Calculated properties

r2SCAN+rVV10 run on TiNBr on CdI2 finished: binding energy = 9.74 meV/Å², spacing = 3.637 Å, interface dipole = 0.003 eV
r2SCAN+rVV10 run on ZrNCl on MoS2 finished: binding energy = 14.72 meV/Å², spacing = 3.336 Å, interface dipole = -0.088 eV